Pd₁₆Sr₃O₃₂ (#2) by DFT-r2SCAN => nearest neighbours (Pd–O) 1.96 Å, nearest neighbours (Sr–O) 2.54 Å
BiCaO₃ (#146) by DFT-r2SCAN => elastic constant (C15) -2.8 GPa
Ac2ScVO6 (P21/c) by DFT-HSE06 => sizes of the largest moments within atomic spheres (V) 1.51 μB
TiSrGeO₅ (#15) by DFT-r2SCAN => bulk modulus 126 GPa
Mg₃As₂O₈ (#14), p-type transport by r2SCAN + spin-orbit coupling (remark: The holes are so heavy that they may hop rather than move in bands, which the calculation assumes) => highest power factor over relaxation time (300 K) 16 ×10¹⁰ W/(m K² s), highest power factor over relaxation time (600 K) 14 ×10¹⁰ W/(m K² s), highest power factor over relaxation time (900 K) 12 ×10¹⁰ W/(m K² s)
Pt₃W (#139) by DFT-r2SCAN => electrons per atom (filled shells, W 5d) 4.8, band centre from the Fermi level (filled shells, W 5d) -3.60 eV, electrons per atom (filled shells, Pt 5d) 8.9, band centre from the Fermi level (filled shells, Pt 5d) -4.17 eV
V₂EuRb₃O₈ (#164) by DFT-r2SCAN => effective density of valence states at 300 K 8.7e+20 per cm³, distance to the next valence band of its spin 0.00 eV, distance to the valence top of the other spin 0.37 eV
EuF₂ (#225) by B3LYP (remark: of the electrons alone, at long wavelengths) => refractive index 1.55, birefringence 0.000; vs measured: refractive index = 1.555 (fluorite)
LaMgZn (P-6m2) by DFT-r2SCAN => quadrupole coupling size (Mg) 5.69 MHz, highest NQR line (Mg) 1.71 MHz, field gradient Vzz (Zn) 5.42 ×10²¹ V/m², field gradient's asymmetry (Zn) 0.00, quadrupole coupling size (Zn) 16.0 MHz, highest NQR line (Zn) 4.80 MHz
AlZnON (#26), point defect F_{O} by DFT-HSE06 => transition level above valence band (+1/0) 3.40 eV, transition level below conduction band (+1/0) 0.05 eV
CaSr₃N₂ (#12) by r2SCAN+rVV10 => elastic constant (C46) -12.6 GPa
Cu₂CdSiS₄(010)/HfS₂(0001) by r2SCAN+rVV10 => work of separation 0.27 J/m², shortest distance across 2.42 Å, interface dipole -0.04 eV
ScHgCsSe₃ (#63), gap: HSE06, wavelength: 589, thickness: 500 by DFT-r2SCAN => calculated Kane energy of the transition across the least direct gap 0.11 eV
IrCoMnNb (#47) by DFT-r2SCAN => reflectance (450 nm) 57 %, reflectance (550 nm) 52 %, reflectance (633 nm) 52 %, reflectance (650 nm) 52 %
Cr₂ScAgO₈ (#119) by r2SCAN + spin-orbit coupling (remark: The undoped crystal's own electrons and holes change the coefficient by 10 μV/K or more up to 10¹⁸ per cm³ at 600 K and up to 10¹⁹ at 900 K, and the second set's often at heavier doping and lower temperature too. Those values, of which some even have their sign reversed, hang on the gap, and on giving electrons and holes the same relaxation time. r2SCAN usually makes a gap too narrow. HSE06 gives these bands a gap of 1.73 eV) => undoped Seebeck coefficient (a, 600 K) -384 μV/K, undoped Seebeck coefficient (a, 900 K) -325 μV/K, undoped Seebeck coefficient (c, 600 K) -331 μV/K, undoped Seebeck coefficient (c, 900 K) -287 μV/K
chalcopyrite CdGeAs₂, 300 K by r2SCAN+rVV10 => median free path (heat carriers) 220 nm, median speed (heat carriers) 2.1 km/s, median lifetime (heat carriers) 82 ps